Within r2SCAN+SOC, monoclinic CoGeS (P21/c, No. 14) is found to have a valence-band spin-splitting energy of 0.00 meV, a valence-band spin-splitting constant of 0.00 eV Å, a conduction-band spin splitting of 0.00 meV and a linear spin-splitting coefficient of the conduction band of 0.00 eV Å.

KTl2AsBr6 (R-3) was studied in r2SCAN+SOC, where its valence-band spin-splitting energy equals 0.00 meV, its valence-band spin-splitting constant equals 0.00 eV Å, its conduction-band spin splitting equals 0.00 meV and its linear spin-splitting coefficient of the conduction band equals 0.00 eV Å.

Within r2SCAN+SOC, Sr4AsS2Cl (I4/mmm) is found to have a valence-band spin-splitting energy of 0.00 meV, a valence-band spin-splitting constant of 0.00 eV Å, a conduction-band spin splitting of 0.00 meV and a linear spin-splitting coefficient of the conduction band of 0.00 eV Å.

Within r2SCAN+SOC, monoclinic C12H13CdNO6S2 (P21, No. 4) is found to have a valence-band spin-splitting energy of 0.00 meV and a conduction-band spin splitting of 1 meV.